Calculated properties

Na2AuB5O9 (P212121) was studied in r²SCAN, where its unit cell volume (68 atoms) equals 706.5 Å³ and its volume per atom equals 10.39 Å³.